Computed values

compound & space group & method & result \\
\hline
In₂GaAs₃ & Imm2, no. 44 & PBEsol & unit-cell volume (12 atoms) 315.5 Å³; volume per atom 26.29 Å³ \\
cubic cadmium sulphide & F4̄3m, no. 216 & MACE-MPA-0 (machine-learned potential) & cell volume V 210.4 Å³; number of atoms in the cell 8 \\